## amorphous Zn₀.₆Sn₀.₄O₁.₄
r2SCAN with HSE06's shift results
remark: a learned potential made the glass
RI at 633 nm: 2.099

## amorphous Si67La27Zn6 oxide
r2SCAN with HSE06's shift results
remark: a learned potential made the glass
RI at 633 nm: 1.663

## amorphous Si–C–N–H (34 at.% Si, 20 at.% C, 28 at.% N and 18 at.% H, 2.262 g/cc)
r2SCAN with HSE06's shift results
remark: a learned potential made the glass; this method failed a lab check: refractive index
RI at 633 nm: 2.046

## amorphous In77Ga23 oxide
r2SCAN with HSE06's shift results
remark: a learned potential made the glass
RI at 633 nm: 2.109